Simulation summary

La3ScP4 (Pm-3m)
functional: PET-OMAD-S (machine-learned potential)
Debye temperature (elastic): 256.3 K